First-principles data

Crystal & Symmetry & Functional & Result \\
\hline
BaCuBr3 & Pnma & r²SCAN+rVV10 & conventional cell volume 574.8 Å³; number of atoms in the cell 20 \\
InC & P63/mmc & r2SCAN & unit cell volume (Z = 2) 65.06 Å³ \\